DFT results

Formula; Symmetry; Functional; Result
Zn3Zr2Hf; P4/mmm; PET-OMat-S (machine-learned potential); volume of the unit cell (Z = 1) 110.5 Å³
Sn3Te2Se; P-3m1; r2SCAN+rVV10; "cell volume V 179.4 Å³; number of atoms in the cell 6"
Ta2Hf3Sc; P-62m; rev-vdW-DF2; volume of the unit cell (Z = 1) 125.4 Å³
Al3Cu; R-3m; PBEsol; cell volume V (hexagonal axes, 24 atoms) 354.1 Å³
SrLaV2O6; I-4; r2SCAN+U+rVV10; unit cell volume (20 atoms) 232.6 Å³
TaOCl3; P42/mnm; r2SCAN; "volume of the conventional unit cell 487.2 Å³; number of atoms in the cell 20"
Pt6WMoGe8; R3; MACE-MPA-0 (machine-learned potential); "volume of the unit cell (hexagonal axes) 757.4 Å³; number of formula units Z 3; volume per atom 15.78 Å³"
NiPdFe; P-6m2; PBEsol; "unit cell volume (3 atoms) 37.03 Å³; volume per atom 12.34 Å³"
2-manganese tetraphosphide; P-1; PBE; unit-cell volume (10 atoms) 146.5 Å³
SnPbSTe; P4/mmm; LDA; conventional cell volume (Z = 1) 112.4 Å³
Pd5Hf2ThNa; P4/nmm; r2SCAN+rVV10; "unit cell volume (Z = 2) 353.3 Å³; volume per atom 19.63 Å³"
Fe6BGe2; P-62m; SevenNet-0 (machine-learned potential); "conventional cell volume (9 atoms) 100.6 Å³; volume per atom 11.17 Å³"